At the r2SCAN level, CaPd3Ti4O12 in Im-3 shows a volume of the unit cell of 420.8 Å³, a number of atoms in the cell of 40 and a volume per atom of 10.52 Å³. According to r2SCAN, vanadium dioxide(B) has a volume of the unit cell of 270.7 Å³ and a number of atoms in the cell of 24.